Calculated properties

Compound, Theory, Remark, Real part of the refractive index at 633 nm
amorphous Zn61In33W6 oxide, r²SCAN with HSE06's shift, a learned potential made the glass, 2.102
amorphous (SnO₂)₀.₇₆(Ga₂O₃)₀.₁₁₇(HfO₂)₀.₁₂₃, r²SCAN with HSE06's shift, a learned potential made the glass, 2.032